Simulation summary

formula; space group; method; result
trigonal Zr₂₄Ti₈InPb₁₈C₁₆As; P3m1, no. 156; r2SCAN; unit cell volume (Z = 1) 1276 Å³
LaAlGe; P63/mmc; r2SCAN; unit cell volume (Z = 4) 284.4 Å³
tetragonal Ti₃RuCN₃; P4mm, no. 99; optB88-vdW; "unit cell volume 78.83 Å³; number of atoms in the cell 8; volume per atom 9.854 Å³"
D019 Fe3Ge; P63/mmc; PET-OMat-S (machine-learned potential); "unit cell volume 95.56 Å³; number of atoms in the cell 8"